According to DFT (r2SCAN), Ca2YZrAs4 [P2/m] has an E above hull of 58 meV/atom, a cohesive energy per atom of 4.60 eV atom⁻¹, a density of states at the Fermi level of 0.33 per eV per atom, a bare electronic specific heat coefficient γ of 6.16 mJ/(mol K²) and a theoretical density of 4.77 g/cm^3.

At the DFT (r2SCAN) level, Sr2Rh4AuSb3 [P-4m2] shows an E above hull of 31 meV/atom, a cohesive energy per atom of 4.33 eV atom⁻¹, a density of states at the Fermi level of 0.66 per eV per atom, a bare electronic specific heat coefficient γ of 15.5 mJ/(mol K²), a theoretical density of 8.80 g/cm^3 and a spin-orbit-corrected formation energy per atom of -0.684 eV atom⁻¹.

At the DFT (r2SCAN) level, SrAgAu [C2/m] shows an E above hull of 9 meV/atom, a cohesive energy per atom of 3.26 eV atom⁻¹, a density of states at the Fermi level of 0.30 per eV per atom, a bare electronic specific heat coefficient γ of 2.16 mJ/(mol K²), a theoretical density of 8.70 g/cm^3 and a spin-orbit-corrected formation energy per atom of -0.563 eV atom⁻¹.

According to r2SCAN+rVV10, monoclinic Sc₂HCl₃ [C2/m, #12] has an E above hull of 82 meV/atom, a cohesive energy per atom of 4.32 eV atom⁻¹, a density of states at the Fermi level of 0.27 per eV per atom, a bare electronic specific heat coefficient γ of 3.78 mJ/(mol K²) and a theoretical density of 2.71 g/cm^3.

At the DFT (r2SCAN) level, orthorhombic CaLaPdPt [Amm2, #38] shows an E above hull of 6 meV/atom, a cohesive energy per atom of 4.91 eV atom⁻¹, a density of states at the Fermi level of 0.54 per eV per atom, a bare electronic specific heat coefficient γ of 5.12 mJ/(mol K²), a theoretical density of 8.26 g/cm^3 and a spin-orbit-corrected formation energy per atom of -0.938 eV atom⁻¹.

According to DFT (r2SCAN), monoclinic FeCo₃ [P2₁/m, #11] has an E above hull of 36 meV/atom, a cohesive energy per atom of 4.79 eV atom⁻¹, a density of states at the Fermi level of 0.76 per eV per atom, a bare electronic specific heat coefficient γ of 7.20 mJ/(mol K²) and a theoretical density of 8.64 g/cm^3.

At the DFT (r2SCAN) level, orthorhombic La₁₂SnGe₅ [Immm, #71] shows an E above hull of 75 meV/atom, a cohesive energy per atom of 4.57 eV atom⁻¹, a density of states at the Fermi level of 0.69 per eV per atom, a bare electronic specific heat coefficient γ of 29.2 mJ/(mol K²), a theoretical density of 6.35 g/cm^3 and a spin-orbit-corrected formation energy per atom of -0.695 eV atom⁻¹.

At the DFT (r2SCAN) level, cubic NbWMoMn [F4̄3m, #216] shows an E above hull of 139 meV/atom, a cohesive energy per atom of 5.76 eV atom⁻¹, a density of states at the Fermi level of 0.31 per eV per atom, a bare electronic specific heat coefficient γ of 2.96 mJ/(mol K²), a theoretical density of 11.87 g/cm^3 and a spin-orbit-corrected formation energy per atom of 0.064 eV atom⁻¹.

At the DFT (r2SCAN) level, Ti3Nb4Mo2 [C2/m] shows an E above hull of 58 meV/atom, a cohesive energy per atom of 5.68 eV atom⁻¹, a density of states at the Fermi level of 1.08 per eV per atom, a bare electronic specific heat coefficient γ of 22.95 mJ/(mol K²) and a theoretical density of 7.66 g/cm^3.

At the DFT (r2SCAN) level, orthorhombic Pd₆Ag₅Te [Immm, #71] shows an E above hull of 0.0 meV/atom, a cohesive energy per atom of 3.58 eV atom⁻¹, a density of states at the Fermi level of 0.29 per eV per atom, a bare electronic specific heat coefficient γ of 8.3 mJ/(mol K²), a theoretical density of 10.94 g/cm^3 and a spin-orbit-corrected formation energy per atom of -0.140 eV atom⁻¹.

According to DFT (r2SCAN), tetragonal SrPtCuSb₂ [P4/nmm, #129] has an E above hull of 36 meV/atom, a cohesive energy per atom of 3.99 eV atom⁻¹, a density of states at the Fermi level of 0.28 per eV per atom, a bare electronic specific heat coefficient γ of 3.25 mJ/(mol K²), a theoretical density of 8.50 g/cm^3 and a spin-orbit-corrected formation energy per atom of -0.687 eV atom⁻¹.

At the DFT (r2SCAN) level, ScTi2Ir2 [Cmcm] shows an E above hull of 95 meV/atom, a cohesive energy per atom of 6.35 eV atom⁻¹, a density of states at the Fermi level of 0.55 per eV per atom, a bare electronic specific heat coefficient γ of 6.50 mJ/(mol K²), a theoretical density of 10.89 g/cm^3 and a spin-orbit-corrected formation energy per atom of -0.815 eV atom⁻¹.

According to DFT (r2SCAN), monoclinic Nb₂Cr₄Zn₃C₃ [C2/c, #15] has an E above hull of 45 meV/atom, a cohesive energy per atom of 4.72 eV atom⁻¹, a density of states at the Fermi level of 0.25 per eV per atom, a bare electronic specific heat coefficient γ of 7.2 mJ/(mol K²) and a theoretical density of 7.26 g/cm^3.

At the r2SCAN+rVV10 level, orthorhombic Rb₅CeO₄ [Cmmm, #65] shows an E above hull of 40 meV/atom, a cohesive energy per atom of 3.86 eV atom⁻¹, a density of states at the Fermi level of 0.09 per eV per atom, a bare electronic specific heat coefficient γ of 2.2 mJ/(mol K²) and a theoretical density of 3.60 g/cm^3.

At the DFT (r2SCAN) level, cubic Co₈MnS₈ [Fm3̄m, #225] shows an E above hull of 115 meV/atom, a cohesive energy per atom of 4.24 eV atom⁻¹, a density of states at the Fermi level of 0.49 per eV per atom, a bare electronic specific heat coefficient γ of 19.7 mJ/(mol K²) and a theoretical density of 5.18 g/cm^3.

According to DFT (r2SCAN), tetragonal CaLa₂Rh₂ [P4/mbm, #127] has an E above hull of 70 meV/atom, a cohesive energy per atom of 4.75 eV atom⁻¹, a density of states at the Fermi level of 0.47 per eV per atom, a bare electronic specific heat coefficient γ of 5.60 mJ/(mol K²) and a theoretical density of 6.87 g/cm^3.

At the r2SCAN+rVV10 level, tetragonal LaRhBi₂ [P4/nmm, #129] shows an E above hull of 21 meV/atom, a cohesive energy per atom of 4.52 eV atom⁻¹, a density of states at the Fermi level of 0.57 per eV per atom, a bare electronic specific heat coefficient γ of 5.40 mJ/(mol K²), a theoretical density of 10.34 g/cm^3 and a spin-orbit-corrected formation energy per atom of -0.709 eV atom⁻¹.

At the DFT (r2SCAN) level, SrCa3Ni [Pm-3m] shows an E above hull of 46 meV/atom, a cohesive energy per atom of 2.55 eV atom⁻¹, a density of states at the Fermi level of 0.51 per eV per atom, a bare electronic specific heat coefficient γ of 6.05 mJ/(mol K²) and a theoretical density of 2.44 g/cm^3.

At the DFT (r2SCAN) level, Rb2TaPo3O12 [R-3m] shows an E above hull of 65 meV/atom, a cohesive energy per atom of 4.21 eV atom⁻¹, a density of states at the Fermi level of 0.18 per eV per atom, a bare electronic specific heat coefficient γ of 7.4 mJ/(mol K²), a theoretical density of 6.32 g/cm^3 and a spin-orbit-corrected formation energy per atom of -1.306 eV atom⁻¹.

At the r2SCAN+rVV10 level, hexagonal CaAgBi [P6̄2m, #189] shows an E above hull of 0.0 meV/atom, a cohesive energy per atom of 3.29 eV atom⁻¹, a density of states at the Fermi level of 0.005 per eV per atom, a bare electronic specific heat coefficient γ of 0.036 mJ/(mol K²), a theoretical density of 7.63 g/cm^3 and a spin-orbit-corrected formation energy per atom of -0.627 eV atom⁻¹.

At the r2SCAN+rVV10 level, monoclinic Nb₂MoSe₆ [C2/m, #12] shows an E above hull of 76 meV/atom, a cohesive energy per atom of 4.82 eV atom⁻¹, a density of states at the Fermi level of 0.30 per eV per atom, a bare electronic specific heat coefficient γ of 6.30 mJ/(mol K²) and a theoretical density of 6.33 g/cm^3.

At the DFT (r2SCAN) level, rhombohedral CaLa₂Y₂ [R3̄m, #166] shows an E above hull of 27 meV/atom, a cohesive energy per atom of 3.61 eV atom⁻¹, a density of states at the Fermi level of 1.22 per eV per atom, a bare electronic specific heat coefficient γ of 14.45 mJ/(mol K²) and a theoretical density of 4.42 g/cm^3.

According to DFT (r2SCAN), BaLaGa [P4/nmm] has an E above hull of 32 meV/atom, a cohesive energy per atom of 3.36 eV atom⁻¹, a density of states at the Fermi level of 0.35 per eV per atom, a bare electronic specific heat coefficient γ of 2.49 mJ/(mol K²) and a theoretical density of 5.21 g/cm^3.

At the DFT (r2SCAN) level, tetragonal CrNi₁₄As [P4/mmm, #123] shows an E above hull of 59 meV/atom, a cohesive energy per atom of 4.47 eV atom⁻¹, a density of states at the Fermi level of 1.17 per eV per atom, a bare electronic specific heat coefficient γ of 44.3 mJ/(mol K²) and a theoretical density of 9.07 g/cm^3.